DFT results

r2SCAN predicts that trigonal ZrTaN in P3m1 has a volume of the unit cell of 43.95 Å³ and a number of atoms in the cell of 3.
PET-OMat-S (machine-learned potential) predicts that orthorhombic LaGe in Pnma has a volume of the conventional unit cell of 216.6 Å³ and a number of atoms in the cell of 8.
r2SCAN+rVV10 gives monoclinic Rb2BaCaBr6 in P2_1/c a unit cell volume of 752.4 Å³ and a number of formula units Z of 2.
PBEsol predicts that tetragonal Sc5NiAg4 in P4/mmm has a conventional cell volume (10 atoms) of 184.8 Å³.
GFN1-xTB (tight binding) predicts that trigonal B5AlP4As2 in P3m1 has a unit cell volume of 166.7 Å³ and a number of atoms in the cell of 12.
r2SCAN gives tetragonal Fe2TlS2 in I4/mmm a volume of the unit cell of 174.3 Å³ and a number of atoms in the cell of 10.
SevenNet-l3i5 (machine-learned potential) predicts that orthorhombic CeCoGe3 in Fmm2 has a cell volume of 364.8 Å³, a number of formula units Z of 4 and a volume per atom of 18.24 Å³.
HSE06+D3 gives triclinic ZrS2IBr in P-1 a volume of the unit cell of 294.0 Å³ and a number of formula units Z of 2.